DFT results

Task: estimate the DD-RSH-CAM with spin-orbit coupling result for Ca4MgTe5 in R-3m.
Answer: calculated E_g 2.5 eV

Task: estimate the r²SCAN result for KLiTlF5 in C2/c.
Answer: calculated E_g 4.0 eV

Q: What does HSE06 give for ordered Cd0.5Zn0.5O in P-4m2?
A: The calculated E_g is 1.4 eV.

Q: What does r²SCAN+rVV10 give for Ta4Nb4Ru in I4/mmm?
A: The calculated E_g is 0.0 eV.

Task: estimate the r²SCAN result for La2Pd3PtAl2 in P3m1.
Answer: calculated E_g 0.0 eV

Task: estimate the rev-vdW-DF2 result for Zr2Pt2Se7Te in P3m1 (+1.2% shear strain between [1-100] and [11-20]).
Answer: calculated E_g 0.0 eV

Task: estimate the MS0 result for ordered In2As0.5P0.5Bi in I-4.
Answer: calculated E_g 0.0 eV

Task: estimate the HSEsol result for HfSnPtSe6 in R3 (-1.2% biaxial strain in the (0001) plane).
Answer: calculated E_g 1.4 eV